DFT results

Compound & Space group & Method & Result \\
\hline
La17GdCu6O36 & C2/m & HSE06 & cell volume 1764 Å³; number of formula units Z 2; volume per atom 14.70 Å³ \\
NiSi & #194 & PET-OMat-S (machine-learned potential) & cell volume (4 atoms) 61.11 Å³ \\
Zn8Se8O33 & #1 & HSE06 & cell volume (Z = 1) 863.4 Å³ \\
Sn2GeSi & #12 & PET-OMAD-S (machine-learned potential) & cell volume 441.0 Å³; number of formula units Z 4 \\
AlGaSb2 & #11 & r2SCAN & cell volume 236.4 Å³; number of formula units Z 2 \\
BN & #187 & LDA & cell volume 34.53 Å³; number of formula units Z 2; volume per atom 8.632 Å³ \\
TiAg2In & Fm-3m & r2SCAN & cell volume (16 atoms) 287.0 Å³; volume per atom 17.94 Å³ \\
WNi6Be & P4/mmm & r2SCAN & cell volume 85.60 Å³; number of atoms in the cell 8 \\
Cu3CoCe2Si4 & #134 & r2SCAN & cell volume 323.4 Å³; number of formula units Z 2 \\
GaY2Te & #166 & PET-OMAD-S (machine-learned potential) & cell volume (hexagonal axes, Z = 3) 317.1 Å³ \\
YInO3 & P63cm & r2SCAN+D3 & cell volume (30 atoms) 417.0 Å³ \\
WInO3 & #221 & r2SCAN & cell volume (Z = 1) 62.75 Å³; volume per atom 12.55 Å³ \\
AuPtRhHf & #47 & r2SCAN+SOC & cell volume 64.49 Å³; number of formula units Z 1 \\
CuCd3 & #25 & LDA & cell volume (4 atoms) 69.33 Å³; volume per atom 17.33 Å³ \\
C8H10Cl2N6Zn & #15 & r2SCAN+rVV10 & cell volume (108 atoms) 1175 Å³; volume per atom 10.88 Å³ \\
BaCuNiAs2 & I-4m2 & PBEsol & cell volume (10 atoms) 200.6 Å³ \\